Simulation summary

crystal & symmetry & system & experiment & functional & remark & result \\
\hline
ZrHfO4 & Pc & complex formed by Y replacing Zr and Ti replacing Hf (Y_Zr–Ti_Hf), an ordered alloy & - & HSE & shallow levels aren't counted & most negative stable charge state -3 e \\
ZnCa2S3 & P-3m1 & - & - & LDA+U & - & hole conductivity effective mass (directional harmonic mean) 0.510 m_0 \\
Zn5S2Se2Te & R3m & - & - & r²SCAN & doubtful & lattice thermal conductivity parallel to c (300 K) 6.654 W m-1 K-1 \\
rock-salt RbCl & - & - & longitudinal speed of sound = 3.093 km/s (NaCl structure, polycrystal, derived from elastic constants and density, VRH average), transverse speed of sound = 1.658 km/s (rock salt, 298 K, Hill average of single-crystal elastic constants, ultrasonic pulse), Debye temperature = 157 K (NaCl type, diffraction, from X-ray Debye-Waller factors) & r2SCAN+rVV10 & - & Pugh ratio (K/G) 2.14; compressional wave velocity 3.25 km s⁻¹; speed of sound (transverse waves) 1.74 km s⁻¹; Debye sound velocity vD 1.95 km s⁻¹; TD 177 K; minimum lattice thermal conductivity κ_min 0.35 W m-1 K-1 \\
Na2HfO6H6 & R-3 & - & - & r2SCAN+rVV10 & - & ab-plane hole mass 9.3 m_0; m*h,∥c 9.5 m_0 \\
α-Li3BO3 & - & - & - & r²SCAN & of the electrons alone, at long wavelengths & n 1.59; birefringence Δn 0.0679 \\
ZnO & - & N diffusing interstitially, charge state +1, unpaired electrons: 2 & - & r²SCAN & this method missed its lab check & 3D migration barrier 2.77 eV \\
SnZnLi2 & Fm-3m & - & - & HSE & - & calculated bandgap energy 0.00 eV \\
Y3As2 & R-3m & - & - & r²SCAN & - & bulk modulus K 60 GPa \\
zinc-blende SiGe & - & complex formed by a F interstitial defect and Sn replacing Ge (F_i–Sn_Ge), an ordered alloy & - & HSE & Sn_Ge(0) can rearrange into a lower defect; F_i can rearrange into a lower defect & Eb (positive = bound) for Fermi energy at mid-gap 0.04 eV; Eb (positive = bound) for Fermi energy at the conduction band edge 0.04 eV \\
Sn6Rh7Sc4 & Im-3m & - & - & r²SCAN & - & interband imaginary permittivity ε″ at 0.5 eV 26; interband imaginary permittivity ε″ at 0.75 eV 17; interband imaginary permittivity ε″ at 1 eV 22; interband imaginary permittivity ε″ at 1.25 eV 27; interband imaginary permittivity ε″ at 1.5 eV 32; interband imaginary permittivity ε″ at 2 eV 24 \\
K2NaSbCl6 & R3 & neutral K vacancy (site 1 of 2), 30-atom cell & - & DFT-LDA & - & calculated largest eigenvalue gap in the neighborhood of the Fermi level 2.551 eV; calculated E_LUMO − E_HOMO 0.123 eV \\